First-principles data

When Na$_2$LiLu$_3$Rh$_3$Sb$_3$ (Imm2, no. 44) is calculated with HSE (remark: doubtful: it includes the strain energy of another functional's geometry), the energy of mixing ΔE$_{mix}$ (reference states: LiLuRhSb and NaLuRhSb, both in space group F$\bar{4}$3m) is 5.080 meV/atom.

We ran r²SCAN on Ba$_2$AgGa$_7$ (P$\bar{4}$m2, no. 115) and found that its E$_f$ is -0.46 eV atom⁻¹.

When KVHFCl$_2$ (Pmmm, no. 47) is calculated with HSE, the net magnetization is 0.33 μB/atom.

We ran r²SCAN on CmPt$_2$(111) surface (Fd$\bar{3}$m, no. 227) (Cm termination above Pt and, on the other side, 3 Pt termination above Cm) and found that its mean surface excess energy per unit area is 1.71 J m-2 and its mean direction-averaged surface stress (tensile positive) is 1.4 N/m.

When cerium monosulfide (CeS) (Fm$\bar{3}$m, no. 225) is calculated with r²SCAN, the plasma energy is 3.75 eV, the √⟨v_F²⟩ is 4.02 ×10⁵ m/s and the bulk resistivity × electron mean free path is 15.0 ×10⁻¹⁶ Ω m². Experimentally, it has a plasma energy of 4.83 eV (single crystal, unscreened, from low-energy Drude fit, reflectivity).

When α-phosphorus heptasulfide is calculated with r2SCAN+rVV10, the E$_f$ is -0.22 eV atom⁻¹. In the lab, P4S7 (P21/c) shows a formation enthalpy of -257.4 kJ/mol, or -0.2425 eV/atom (298 K).

We ran HSE on a N vacancy (V$_{N}$) in amorphous Al$_{50}$N$_{50}$ (remark: this method missed its lab check in oxides; a learned potential made the glass; only 3 of 6 sites gave a value) and found that its standard deviation over sites of the vertical charge transition level above the VBM, charge +1 to 0 is 0.23 eV and its standard deviation over sites of the vertical charge transition level above the VBM, charge -1 to 0 is 0.08 eV.

When Ti$_5$VNi$_4$ (P4/m, no. 83) is calculated with r²SCAN, the mass per unit volume is 6.32 g/cm^3, the formation energy with respect to competing phases is 26 meV/atom, the cohesive energy is 4.97 eV atom⁻¹ and the total density of states (TDOS) at E$_F$ is 0.60 per eV per atom.

We ran r2SCAN+rVV10 on TaRu(101) (P4/mmm) on a PdS(001) (P4$_2$/m) substrate (remark: this method failed a lab check: work of separation) and found that its work of separation W$_{sep}$ is 3.41 J m-2.

We ran r²SCAN on La$_2$HfPt$_3$Ge$_4$ (P$\bar{4}$m2, no. 115) and found that its La 5d PDOS at E$_F$ (states/eV/La atom) is 0.41, its La 4f PDOS at E$_F$ (states/eV/La atom) is 0.078, its Hf 5d PDOS at E$_F$ (states/eV/Hf atom) is 0.83, its Pt 5d PDOS at E$_F$ (states/eV/Pt atom) is 0.23, its Ge 4s PDOS at E$_F$ (states/eV/Ge atom) is 0.030 and its Ge 4p PDOS at E$_F$ (states/eV/Ge atom) is 0.24.

We ran r2SCAN+D3(BJ) on CsMg$_4$PAs$_2$ (P4/mmm, no. 123) (external pressure of 4.5 GPa) and found that its theoretical direct gap E$_g$,dir is 1.290 eV.

We ran r2SCAN with spin–orbit coupling on hole transport in NdPdAs (P6$_3$/mmc, no. 194) (remark: The undoped crystal's own electrons and holes change the coefficient by 10 μV/K or more up to 10²⁰ per cm³ at 300 K, up to 10²¹ at 600 K and up to 10²¹ at 900 K, and the second set's often at heavier doping and lower temperature too. Those values, of which some even have their sign reversed, hang on the overlap, and on giving electrons and holes the same relaxation time. r2SCAN can close a real gap. In the DFT code and without spin-orbit coupling, HSE06 gives these bands no gap) and found that its Seebeck coefficient S at room temperature and doping concentration 1e+18 cm⁻³ is -7 μV K⁻¹, its Seebeck coefficient S at room temperature and doping concentration 1e+19 cm⁻³ is -7 μV K⁻¹, its Seebeck coefficient S at room temperature and doping concentration 1e+20 cm⁻³ is -6 μV K⁻¹ and its Seebeck coefficient S at room temperature and doping concentration 1e+21 cm⁻³ is 10 μV K⁻¹.

We ran r²SCAN on Sr3Ga2O5Cl2 (P212121) and found that its m$_e$* is 0.41 m_e.

We ran r²SCAN on Zr$_2$AgIn (I4/mmm, no. 139) and found that its Zr–Ag nearest-neighbor distance is 3.08 Å and its Zr–In nearest-neighbor distance is 3.08 Å.

We ran SevenNet-l3i5 (machine-learned potential) on LuCo$_2$B$_2$ (Fddd, no. 70) and found that its G$_{Hill}$ is 41.24 GPa, its E$_{VRH}$ is 114.5 GPa, its Hill-averaged Poisson ratio is 0.389, its longitudinal sound velocity v$_l$ (polycrystalline) is 5.061 km/s, its transverse wave speed c$_T$ in a polycrystalline solid is 2.161 km/s and its elastic-constant Debye temperature T$_D$ is 319.2 K.

We ran HSE on Sr$_3$Ti$_2$SnO$_9$ (P$\bar{3}$m1, no. 164) ([11$\bar{2}$0] axis strained by -3.6%, remaining dimensions unchanged) and found that its theoretical direct gap E$_g$,dir is 4.400 eV.